Calculated properties

* NaAuSe (Cmcm): LDA (remark: doubtful: it relaxed to a cell whose proportions differ from the given one's by over 8%) calculated Eg 1.38 eV